First-principles data

crystal & symmetry & theory & remark & result \\
\hline
Mo₂RuPd intermetallic & I4/mmm, #139 & r²SCAN & - & elastic tensor component C11 376 GPa; elastic tensor component C12 258 GPa; elastic tensor component C13 196 GPa; elastic tensor component C33 452 GPa; elastic tensor component C44 179 GPa; elastic tensor component C66 220 GPa \\
LaRu2In2B & P4/mmm & LDA & doubtful: it includes the strain energy of another functional's geometry & ΔE_f -0.36 eV per atom \\
TiVCrMn & P4mm & r²SCAN & - & interband ε_2 at 3 eV 24; interband ε_2 at 5 eV 9.7 \\
Sr₃AsCl₃ & Pm3̄m, #221 & r2SCAN+rVV10 & - & ρ 3.33 g/cc; E_compound − E_competing phases 17 meV atom⁻¹; atomisation energy per atom 4.22 eV per atom \\